First-principles data

Compound	Space group	Theory	Remark	Volume of the conventional unit cell [Å³]	Number of formula units Z	Volume per atom [Å³]
V₃CrRu₄	Im-3m, cubic	r2SCAN meta-GGA	doubtful	215.4	2	13.46